Co2IrZn (space group P4/mmm, tetragonal) / BEEF-vdW / unit-cell volume (Z = 1): 51.53 Å³
orthorhombic SiP / r2SCAN+rVV10 / unit-cell volume: 997.4 Å³ / number of formula units Z: 24 / volume per atom: 20.78 Å³
MgInGaSnN4 (space group Pm, monoclinic) / DFT-LDA / unit-cell volume (Z = 1): 106.8 Å³
Ga2AlNAs2 (space group I-4m2, tetragonal) / PET-OMAD-S (machine-learned potential) / unit-cell volume: 220.6 Å³ / number of atoms in the cell: 12
CaNi2Al (space group P4/mmm, tetragonal) / DFT-LDA / unit-cell volume (4 atoms): 57.76 Å³ / volume per atom: 14.44 Å³
SiGe (space group Cmc2_1, orthorhombic) / r²SCAN / unit-cell volume: 170.3 Å³ / number of formula units Z: 4 / volume per atom: 21.28 Å³
Pd4Ge (space group P-1, triclinic) / r²SCAN / unit-cell volume: 149.4 Å³ / number of formula units Z: 2
simple cubic Bi (space group Pm-3m, cubic) / PET-OMat-S (machine-learned potential) / unit-cell volume (1 atom): 35.26 Å³ / volume per atom: 35.26 Å³
Ta2AlC (space group R3m, rhombohedral) / SevenNet-l3i5 (machine-learned potential) / unit-cell volume (hexagonal axes): 174.8 Å³ / number of atoms in the cell: 12 / volume per atom: 14.57 Å³
AlIn7Se8 (space group Cm, monoclinic) / r2SCAN+D3(BJ) / unit-cell volume: 929.1 Å³ / number of formula units Z: 2
CrFe3 (space group Pmmn, orthorhombic) / r²SCAN / unit-cell volume: 81.80 Å³ / number of atoms in the cell: 8 / volume per atom: 10.22 Å³
SrInRuO5 (space group Fddd) / r²SCAN / unit-cell volume (128 atoms): 1664 Å³